formula & symmetry & case & theory & remark & result \\
\hline
orthorhombic palladium zirconium telluride Pd$_2$ZrTe$_4$ & Cmcm, orthorhombic & - & r2SCAN & - & unscreened plasma energy of free electrons 1.87 eV; least unscreened plasma energy over polarisations 1.58 eV; lowest plasmon 17.15 eV; plasmonic quality −ε1/ε2 at 633 nm 0.19; sunlight absorbed by an opaque piece 41 %; daylight through a 10 nm film 26 % \\
orthorhombic intermetallic HfZr$_5$AuSn & Pmm2, orthorhombic & - & r2SCAN & - & density of states within about 0.4 eV of the Fermi level 0.795 states/eV per atom; highest zone-centre vibration of the computed cell 256.4 cm⁻¹; energy of mixing from Zr6AuSn and Hf6AuSn in the Pm-3 structure 1.974 meV/atom \\
α-CaF$_2$ & - & H–La complex (H$_{i}$–La$_{Ca}$) & HSE06 & the host may rearrange around La_Ca–H_i(-2); the host may rearrange around La_Ca(-2); some electrons of La_Ca(-2) may be the host's own; a lower state of La_Ca(-2) may be missing & binding energy (positive if they attract) (Fermi level at the conduction band's bottom) 0.00 eV \\
triclinic GeSb$_2$Se$_5$ & P$\bar{1}$, triclinic & - & HSE06+D3 & - & formation energy -0.3 eV/atom \\
tetragonal intermetallic NbRh$_3$Al$_2$ & P4/mmm, tetragonal & cell parameters taken from NbRh$_3$Ga$_2$ & HSE06 & - & lowest optical phonon at the zone centre (negative if imaginary) 107.4 cm⁻¹ \\
orthorhombic calcium rhodium oxide Ca$_2$RhO$_5$(010) slab & Pna2$_1$, orthorhombic & - & r2SCAN & - & surface ionization energy 4.8 eV \\
triclinic C$_9$H$_5$F$_3$MoO$_3$ & P1, triclinic & under an applied pressure of 4 GPa & r2SCAN+D3(BJ)-ATM & doubtful & hole mass (harmonic mean over directions) 5.954 m_e \\
orthorhombic CaZrO$_3$ & - & - & r2SCAN & - & electron Frohlich coupling 2.77; electron polaron binding 213 meV; hole Frohlich coupling 3.84; hole polaron binding 304 meV; mean longitudinal polar phonon 74 meV \\
FeGeF4 & Pmn21 & - & r2SCAN+U shifted to the HSE06 gap & - & refractive index at 589 nm (along a) 1.67; refractive index at 589 nm (along b) 1.68; refractive index at 589 nm (along c) 1.69 \\
trigonal scandium tin oxide Sc$_6$Sn$_2$O & P$\bar{3}$m1, trigonal & - & BEEF-vdW & - & density of states within about 0.2 eV of the Fermi level 1.278 states/eV per atom \\
tetragonal intermetallic TiNi$_6$In & P4/mmm, tetragonal & - & PBEsol & - & resistivity at 300 K 17 μΩ cm \\
orthorhombic Cu$_2$As$_2$O$_7$ & Fdd2, orthorhombic & - & a study of an altermagnet's splitting in HSE06 (with r2SCAN+U's k-mesh correction) & from a coarse k-mesh & mean altermagnetic splitting in HSE06 0.017 eV \\
orthorhombic ordered CdTe$_{0.25}$Se$_{0.75}$ & Pmm2, orthorhombic & negative charge carriers (e⁻) & r2SCAN + SOC & - & Seebeck coefficient at 900 K (doping 1e+18 per cm³) -339 μV/K; Seebeck coefficient at 900 K (doping 1e+19 per cm³) -168 μV/K \\
MnSn2TeO8 & Cmmm & - & r2SCAN+U & - & elastic constant (C44) 82.8 GPa; elastic constant (C55) 82.3 GPa; elastic constant (C66) 39.0 GPa \\
monoclinic AgPd(SO$_4$)$_2$ & C2/m, monoclinic & - & r2SCAN & - & elastic constant (C46) -2.1 GPa \\
tetragonal intermetallic SrRhPtGa$_2$ & P4/nmm, tetragonal & - & r2SCAN & - & permittivity at 633 nm (ε1) -9.3; permittivity at 633 nm (ε2) 21 \\
orthorhombic Sr$_2$Ru$_4$GaGeAs$_2$ & Amm2, orthorhombic & - & SCAN+rVV10 & - & density of states within about 0.4 eV of the Fermi level 0.458 states/eV per atom \\
rhombohedral ordered PbS$_{0.2}$Te$_{0.8}$ & R$\bar{3}$m, rhombohedral & - & MS2 & - & formation energy -0.4 eV/atom \\
monoclinic LaMoO$_4$Br & Pc, monoclinic & - & r2SCAN & - & nearest neighbours (Mo–O) 1.75 Å; nearest neighbours (La–O) 2.46 Å; nearest neighbours (La–Br) 3.16 Å \\
tetragonal Ag$_5$SbO$_4$Se & P4/nmm, tetragonal & - & PBEsol & - & volume 17 Å³/atom \\
rhombohedral sodium terbium yttrium telluride Na$_4$TbY$_3$Te$_8$ & R$\bar{3}$m, rhombohedral & - & r2SCAN+rVV10 & 4f levels left out & energy above hull 0.0 meV/atom; density 5.13 g/cm³; formation energy with spin-orbit coupling -1.564 eV/atom \\
BaTb2ZnO5 & Pnma & at 300 K & r2SCAN & - & frequency below which heat is carried in 100 nm grains (50%) 59 cm-1; frequency below which heat is carried in 100 nm grains (90%) 216 cm-1 \\
monoclinic Ga$_2$Ge$_2$O$_7$ & P2$_1$/c, monoclinic & - & r2SCAN & - & shear modulus 78 GPa; Young's modulus 199 GPa \\
tetragonal intermetallic ZrAg$_2$In$_4$ & P4/mmm, tetragonal & - & OFR2 & - & volume 22 Å³/atom \\
orthorhombic scandium rhodium germanide Sc$_6$Rh$_5$Ge & Immm, orthorhombic & - & r2SCAN & metallic, and in good metals electrons carry most of the heat & bulk over shear modulus 2.71; longitudinal sound speed 5.41 km/s; transverse sound speed 2.69 km/s; mean sound speed 3.02 km/s; Debye temperature 350 K; minimum lattice thermal conductivity 0.91 W/(m K) \\
fcc Pt (111) contact to monoclinic Zn$_2$V$_2$O$_7$ (110) & - & - & r2SCAN+rVV10 with HSE06 band edges & this method failed a lab check: a barrier's change between two metals on one substrate & electron barrier 0.575 eV; hole barrier 2.88 eV \\
monoclinic calcium platinum fluoride CaPtF$_6$ & C2/m, monoclinic & - & r2SCAN & - & distance to the next valence band 0.01 eV \\
trigonal KNaAsH & P3m1, trigonal & - & PBEsol & - & lowest optical phonon at the zone centre (negative if imaginary) 60.99 cm⁻¹ \\
orthorhombic Cu$_3$AsSe$_2$S$_2$ & Fmm2, orthorhombic & - & r2SCAN + SOC & The undoped crystal's own electrons and holes change the coefficient by 10 μV/K or more up to 10²¹ per cm³ at 300 K, up to 10²¹ at 600 K and up to 10²¹ at 900 K, and the second set's often at heavier doping and lower temperature too. Those values hang on the overlap, and on giving electrons and holes the same relaxation time. r2SCAN can close a real gap & undoped conductivity over relaxation time (300 K) 33 ×10¹⁸ per Ω m s; undoped conductivity over relaxation time (600 K) 37 ×10¹⁸ per Ω m s; undoped conductivity over relaxation time (900 K) 43 ×10¹⁸ per Ω m s \\
monoclinic intermetallic Ba$_2$Mg$_3$Pd$_2$ & C2/m, monoclinic & - & r2SCAN & - & quadrupole coupling size (Pd) 118 MHz; highest NQR line (Pd) 31.8 MHz \\
tetragonal hafnium tantalum vanadium germanide HfTaV$_2$Ge$_2$ & P4mm, tetragonal & - & r2SCAN & metallic, and in good metals electrons carry most of the heat & electronic thermal conductivity by Wiedemann Franz at 300 K 29 W/(m K); bulk over shear modulus 2.37; longitudinal sound speed 4.98 km/s; transverse sound speed 2.59 km/s; mean sound speed 2.90 km/s; Debye temperature 344 K; minimum lattice thermal conductivity 0.90 W/(m K) \\
tetragonal ScGeNbO$_6$ & P4$_2$nm, tetragonal & at T = 300 K & r2SCAN & - & lattice thermal conductivity within one 100 nm grain (a) 6.9 W/(m K); lattice thermal conductivity within one 100 nm grain (b) 6.9 W/(m K); lattice thermal conductivity within one 100 nm grain (c) 5.8 W/(m K) \\